Cr₂K₂AsSe₆ (C2/m, no. 12); r2SCAN+rVV10; electrons per atom (filled shells, As 4p) 2.7; electrons per atom (filled shells, Se 4p) 4.7; band centre from the valence band top (filled shells, Se 4p) -2.55 eV
NiCaO₃ (R-3c, no. 167); r2SCAN+U; electrons per atom (filled shells, Ni 3d) 8.0; band centre from the Fermi level (filled shells, Ni 3d) -3.72 eV; electrons per atom (filled shells, O 2p) 5.0; band centre from the Fermi level (filled shells, O 2p) -2.36 eV
PtInTeO6 (P42nm); r2SCAN meta-GGA; electrons per atom (filled shells, Te 5s) 1.1; band centre from the Fermi level (filled shells, Te 5s) -10.63 eV; electrons per atom (filled shells, Te 5p) 1.4; band centre from the Fermi level (filled shells, Te 5p) -7.48 eV; electrons per atom (filled shells, O 2p) 4.8; band centre from the Fermi level (filled shells, O 2p) -4.91 eV
MoCoSeO₆ (P2₁2₁2, no. 18); r2SCAN+U+rVV10; electrons per atom (filled shells, Co 3d) 7.2; band centre from the valence band top (filled shells, Co 3d) -2.48 eV; electrons per atom (filled shells, Mo 4d) 3.4; band centre from the valence band top (filled shells, Mo 4d) -4.20 eV; electrons per atom (filled shells, Se 4p) 2.0; band centre from the valence band top (filled shells, Se 4p) -5.59 eV
La4YPd15 (P4/mmm); r2SCAN meta-GGA; electrons per atom (filled shells, Pd 4d) 9.3; band centre from the Fermi level (filled shells, Pd 4d) -2.67 eV
Pd₄RhY₅ (P4/mmm, no. 123); r2SCAN meta-GGA; electrons per atom (filled shells, Y 4d) 2.0; band centre from the Fermi level (filled shells, Y 4d) -2.49 eV; electrons per atom (filled shells, Rh 4d) 8.4; band centre from the Fermi level (filled shells, Rh 4d) -2.44 eV; electrons per atom (filled shells, Pd 4d) 9.3; band centre from the Fermi level (filled shells, Pd 4d) -3.46 eV
GaCr₃Ta₂ (R-3m, no. 166); r2SCAN meta-GGA; electrons per atom (filled shells, Ga 4p) 2.5; band centre from the Fermi level (filled shells, Ga 4p) -3.50 eV
Pt2Cu2ZnGa2 (C2/m); r2SCAN meta-GGA; electrons per atom (filled shells, Pt 5d) 9.1; band centre from the Fermi level (filled shells, Pt 5d) -3.87 eV; electrons per atom (filled shells, Cu 3d) 9.7; band centre from the Fermi level (filled shells, Cu 3d) -3.24 eV; electrons per atom (filled shells, Zn 3d) 10; band centre from the Fermi level (filled shells, Zn 3d) -7.84 eV
SnCuZr (Pnma, no. 62); r2SCAN meta-GGA; electrons per atom (filled shells, Sn 5p) 3.2; band centre from the Fermi level (filled shells, Sn 5p) -3.28 eV
AlRhRuMn (F-43m, no. 216); r2SCAN meta-GGA; electrons per atom (filled shells, Al 3p) 2.2; band centre from the Fermi level (filled shells, Al 3p) -3.64 eV
HgCdS2 (Pna21); r2SCAN+rVV10; electrons per atom (filled shells, Hg 5d) 10; band centre from the valence band top (filled shells, Hg 5d) -6.24 eV; electrons per atom (filled shells, Cd 4d) 10; band centre from the valence band top (filled shells, Cd 4d) -7.85 eV; electrons per atom (filled shells, S 3p) 5.1; band centre from the valence band top (filled shells, S 3p) -2.37 eV
NiPtZnIn (F-43m); r2SCAN meta-GGA; electrons per atom (filled shells, In 5s) 1.3; band centre from the Fermi level (filled shells, In 5s) -7.02 eV; electrons per atom (filled shells, In 5p) 2.7; band centre from the Fermi level (filled shells, In 5p) -4.22 eV
InLaGeSe₄ (P2₁, no. 4); r2SCAN+rVV10; electrons per atom (filled shells, La 5d) 1.7; electrons per atom (filled shells, La 4f) 0.2; band centre from the valence band top (filled shells, La 4f) -1.59 eV; electrons per atom (filled shells, In 5s) 1.9; band centre from the valence band top (filled shells, In 5s) -2.85 eV; electrons per atom (filled shells, In 5p) 1.0
MgPa₂Sr₃P₆ (C2/m, no. 12); r2SCAN+rVV10; electrons per atom (filled shells, Pa 6d) 3.0; electrons per atom (filled shells, Pa 5f) 1.6; band centre from the valence band top (filled shells, Pa 5f) -0.59 eV; electrons per atom (filled shells, P 3p) 4.2; band centre from the valence band top (filled shells, P 3p) -1.22 eV
Sn₂InAg (R3m, no. 160); r2SCAN meta-GGA; electrons per atom (filled shells, Ag 4d) 9.8; band centre from the Fermi level (filled shells, Ag 4d) -5.22 eV; electrons per atom (filled shells, In 5s) 1.3; band centre from the Fermi level (filled shells, In 5s) -5.16 eV; electrons per atom (filled shells, In 5p) 1.8; band centre from the Fermi level (filled shells, In 5p) -3.84 eV
Bi₇O₅F₁₁ (C2, no. 5); r2SCAN meta-GGA; electrons per atom (filled shells, Bi 6s) 1.8; band centre from the valence band top (filled shells, Bi 6s) -7.39 eV; electrons per atom (filled shells, Bi 6p) 1.2; band centre from the valence band top (filled shells, Bi 6p) -3.32 eV; electrons per atom (filled shells, O 2p) 5.0; band centre from the valence band top (filled shells, O 2p) -1.82 eV